First-principles data

## zinc-blende GaAs in F-43m, interstitial Na
a hydrogen-like model (on r2SCAN's band mass) results
remark: a hydrogen-like estimate
donor level below the CBM (DD-RSH-CAM): 0.01 eV
deepest defect level from the nearest band edge (DD-RSH-CAM): 0.01 eV

## Ag3InGa2Se6 in I-4, interstitial Cl
the study of a defect in DD-RSH-CAM (with r2SCAN+rVV10's lattice and size correction) results
donor level below the CBM (DD-RSH-CAM): 0.72 eV
acceptor charge transition level (CTL) of the defect above EV in DD-RSH-CAM: 1.05 eV
deepest defect level from the nearest band edge (DD-RSH-CAM): 0.72 eV